compound & symmetry & theory & remark & total spin moment per formula unit [μB] \\
\hline
FePdAs & P4/nmm, No. 129 & GGA-PBEsol & - & 0.95 \\
LiTiPt2 & Fm-3m & r²SCAN & - & 0.00 \\
LaAu$_{3}$Zn$_{5}$ & P4/mmm, No. 123 & r²SCAN & - & 0.00 \\
CuTaVO$_{6}$ & P1, No. 1 & SCAN0 & not the ground state & 1.00 \\
B2 HfPd & - & r²SCAN & - & 0.00 \\
Ti3MoGa2 & P-3m1 & r²SCAN & - & 0.00 \\
Lu$_{2}$NiO$_{4}$ & Cmc2$_{1}$, No. 36 & r²SCAN+U & the magnetic order is undecided & 2.00 \\
LaCoAl4 & Pmma & r²SCAN & - & 0.00 \\
TiPd$_{5}$Al$_{4}$ & P4/mmm, No. 123 & r²SCAN & - & 0.00 \\
KPt$_{4}$BAs$_{2}$ & P4/mmm, No. 123 & r²SCAN & - & 0.00 \\
LaHfRh & P4/nmm, No. 129 & r²SCAN & - & 0.00 \\
VZrTaO$_{6}$ & P4$_{2}$nm, No. 102 & GGA-PBEsol & other calculations of this phase find no net moment & 2.00 \\